{"compound": "GaTa2F11 (gallium tantalum fluoride)", "space_group": "Ibam, #72", "method": "r²SCAN shifted to the HSE06 gap", "a-axis refractive index at 589 nm": 1.55, "index of refraction along b at a wavelength of 589 nm": 1.61, "refractive index along the c axis at 589 nm": 1.61}
{"compound": "Li3RhNp2Se6", "space_group": "C2/m", "method": "r²SCAN shifted to the HSE06 gap", "index of refraction along b at a wavelength of 589 nm": 2.53, "refractive index at 589 nm nearly normal to the bc plane": 2.67, "refractive index at 589 nm at 3° to the c axis": 2.73}
{"compound": "Rb2Sc2ZrTe6 (rubidium scandium zirconium telluride)", "space_group": "C2/m, #12", "method": "r²SCAN+rVV10 shifted to the HSE06 gap", "RI (λ = 589 nm, ⊥ ab plane)": 2.97, "index of refraction along b at a wavelength of 589 nm": 3.60, "a-axis refractive index at 589 nm": 3.65}
{"compound": "Mg2Al3MoS8 (magnesium aluminum molybdenum sulfide)", "space_group": "R-3m, #166", "method": "r²SCAN shifted to the HSE06 gap", "n(E ⊥ c) at 589 nm": 2.42, "refractive index along the c axis at 589 nm": 2.56}
{"compound": "RbKBa2Br6 (rubidium potassium barium bromide)", "space_group": "R3, #146", "method": "r²SCAN+rVV10 shifted to the HSE06 gap", "n(E ⊥ c) at 589 nm": 1.68, "refractive index along the c axis at 589 nm": 1.66}
{"compound": "CoSeCl", "space_group": "P21/m, #11", "method": "r²SCAN+rVV10 shifted to the HSE06 gap", "refractive index at 589 nm nearly normal to the ab plane": 2.72, "index of refraction along b at a wavelength of 589 nm": 3.27, "refractive index at 589 nm in a direction 6° from the a axis": 3.27}
{"compound": "Y6NiSi2S14", "space_group": "P3, #143", "method": "r²SCAN shifted to the HSE06 gap", "n(E ⊥ c) at 589 nm": 2.62, "refractive index along the c axis at 589 nm": 2.61}
{"compound": "Ni2MnGeO6", "space_group": "R3, #146", "method": "r²SCAN+U shifted to the HSE06 gap", "n(E ⊥ c) at 589 nm": 2.60, "refractive index along the c axis at 589 nm": 2.64}
{"compound": "NiSb2F8·6H2O", "space_group": "P21/c", "method": "r²SCAN+U+rVV10 shifted to the HSE06 gap", "refractive index at 589 nm in a direction 4° from the a axis": 1.55, "refractive index at 589 nm nearly normal to the ab plane": 1.59, "index of refraction along b at a wavelength of 589 nm": 1.60}
{"compound": "Bi2VSe4 (bismuth vanadium selenide)", "space_group": "C2/m, #12", "method": "r²SCAN+rVV10 shifted to the HSE06 gap", "RI (λ = 589 nm, ⊥ ab plane)": 3.28, "a-axis refractive index at 589 nm": 3.94, "index of refraction along b at a wavelength of 589 nm": 4.10}
{"compound": "La2MgO4 (lanthanum magnesium oxide)", "space_group": "Cmce, #64", "method": "r²SCAN shifted to the HSE06 gap", "a-axis refractive index at 589 nm": 2.02, "index of refraction along b at a wavelength of 589 nm": 2.12, "refractive index along the c axis at 589 nm": 2.06}
{"compound": "β-PdCl2", "space_group": "R-3", "method": "r²SCAN+rVV10 shifted to the HSE06 gap", "n(E ⊥ c) at 589 nm": 2.75, "refractive index along the c axis at 589 nm": 2.69, "measured": "PdCl2 (monoclinic (?)): refractive index = 1.75 (at 589 nm, least principal value); PdCl2 (monoclinic, P21/c): refractive index = 1.75 (at 589 nm, least principal value)"}
{"compound": "LaInTe2 (lanthanum indium telluride)", "space_group": "Amm2, #38", "method": "r²SCAN+rVV10 shifted to the HSE06 gap", "a-axis refractive index at 589 nm": 2.38, "index of refraction along b at a wavelength of 589 nm": 2.97, "refractive index along the c axis at 589 nm": 4.79}
{"compound": "Cs2NiVSe4 (cesium nickel vanadium selenide)", "space_group": "C2/c, #15", "method": "r²SCAN+rVV10 shifted to the HSE06 gap", "refractive index at 589 nm in a direction 24° from the a axis": 2.21, "refractive index at 589 nm at 51° to the c axis": 2.56, "index of refraction along b at a wavelength of 589 nm": 2.79}
{"compound": "Ca12Al14O33 (calcium aluminum oxide)", "space_group": "I-4, #82", "method": "r²SCAN shifted to the HSE06 gap", "n(E ⊥ c) at 589 nm": 1.64, "refractive index along the c axis at 589 nm": 1.65, "measured": "Ca12Al14O33 (mayenite, I-43d): refractive index = 1.643 (at 589 nm)"}
{"compound": "Na2NiCl2F2", "space_group": "C2/m, #12", "method": "r²SCAN+U shifted to the HSE06 gap", "refractive index at 589 nm in a direction 57° from the a axis": 1.57, "refractive index at 589 nm at 27° to the c axis": 1.65, "index of refraction along b at a wavelength of 589 nm": 1.67}
{"compound": "Mg2HgCdS4", "space_group": "I-42m", "method": "r²SCAN shifted to the HSE06 gap", "n(E ⊥ c) at 589 nm": 2.37, "refractive index along the c axis at 589 nm": 2.35}
{"compound": "MnIn5Br8 (manganese indium bromide)", "space_group": "R3m, #160", "method": "r²SCAN+U+rVV10 shifted to the HSE06 gap", "n(E ⊥ c) at 589 nm": 1.89, "refractive index along the c axis at 589 nm": 2.22}
{"compound": "KPbYBr6", "space_group": "P-31c", "method": "r²SCAN+rVV10 shifted to the HSE06 gap", "n(E ⊥ c) at 589 nm": 1.95, "refractive index along the c axis at 589 nm": 1.89}
{"compound": "Y3InS6 (yttrium indium sulfide)", "space_group": "Cmc21, #36", "method": "r²SCAN shifted to the HSE06 gap", "a-axis refractive index at 589 nm": 2.56, "index of refraction along b at a wavelength of 589 nm": 2.52, "refractive index along the c axis at 589 nm": 2.61}
{"compound": "LiYCl4 (lithium yttrium chloride)", "space_group": "I41/a, #88", "method": "r²SCAN shifted to the HSE06 gap", "n(E ⊥ c) at 589 nm": 1.83, "refractive index along the c axis at 589 nm": 1.84}
{"compound": "Cu2InAlSe3S", "space_group": "P1, #1", "method": "r²SCAN shifted to the HSE06 gap", "refractive index at 589 nm at 21° to the c axis": 2.93, "refractive index at 589 nm in a direction 31° from the a axis": 2.95, "refractive index at 589 nm in a direction 34° from the b axis": 2.97}
{"compound": "Sr2YFe2AlO7", "space_group": "Ima2, #46", "method": "r²SCAN+U shifted to the HSE06 gap", "a-axis refractive index at 589 nm": 2.05, "index of refraction along b at a wavelength of 589 nm": 2.01, "refractive index along the c axis at 589 nm": 2.01}
{"compound": "La2BiH2I", "space_group": "P-3m1, #164", "method": "r²SCAN shifted to the HSE06 gap", "n(E ⊥ c) at 589 nm": 3.60, "refractive index along the c axis at 589 nm": 3.87}
{"compound": "Cs3Cd2SnCl9 (cesium cadmium tin chloride)", "space_group": "P-3m1, #164", "method": "r²SCAN+rVV10 shifted to the HSE06 gap", "n(E ⊥ c) at 589 nm": 1.99, "refractive index along the c axis at 589 nm": 2.00}
{"compound": "C16H15N3O3S", "space_group": "P-1, #2", "method": "r²SCAN+rVV10 shifted to the HSE06 gap", "refractive index at 589 nm in a direction 45° from the b axis": 1.59, "refractive index at 589 nm nearly normal to the bc plane": 1.94, "refractive index at 589 nm at 37° to the c axis": 2.59}
{"compound": "BaBePH", "space_group": "P3m1", "method": "r²SCAN shifted to the HSE06 gap", "n(E ⊥ c) at 589 nm": 3.12, "refractive index along the c axis at 589 nm": 3.05}
{"compound": "PbHBrF2", "space_group": "P21/m, #11", "method": "r²SCAN shifted to the HSE06 gap", "index of refraction along b at a wavelength of 589 nm": 1.97, "refractive index at 589 nm nearly normal to the ab plane": 2.05, "refractive index at 589 nm in a direction 6° from the a axis": 2.19}
{"compound": "BaBi2B4O10", "space_group": "P21/c, #14", "method": "r²SCAN shifted to the HSE06 gap", "refractive index along the c axis at 589 nm": 1.97, "index of refraction along b at a wavelength of 589 nm": 2.00, "n(589 nm) for E ⊥ bc": 2.02}
{"compound": "Tl3LaPr2Te6 (thallium lanthanum praseodymium telluride)", "space_group": "C2/m, #12", "method": "r²SCAN+rVV10 shifted to the HSE06 gap", "RI (λ = 589 nm, ⊥ ab plane)": 3.42, "a-axis refractive index at 589 nm": 3.43, "index of refraction along b at a wavelength of 589 nm": 3.43}
{"compound": "In4ICl3", "space_group": "Cmmm, #65", "method": "r²SCAN+rVV10 shifted to the HSE06 gap", "a-axis refractive index at 589 nm": 2.78, "index of refraction along b at a wavelength of 589 nm": 2.79, "refractive index along the c axis at 589 nm": 2.82}
{"compound": "Sc2O2(SeO3)", "space_group": "P21/c, #14", "method": "r²SCAN shifted to the HSE06 gap", "index of refraction along b at a wavelength of 589 nm": 1.90, "a-axis refractive index at 589 nm": 1.93, "RI (λ = 589 nm, ⊥ ab plane)": 1.98}